DFT results

* PrBr2 (praseodymium bromide) in R3m, #160: HSE06 (remark: 4f levels left out) calculated E_g^dir 1.54 eV
* ZrRu4Sn3 intermetallic in I4/mmm, #139: r2SCAN mean Zr Bader volume 12.5 Å^3, mean Ru Bader volume 18.1 Å^3, mean Sn Bader volume 15.8 Å^3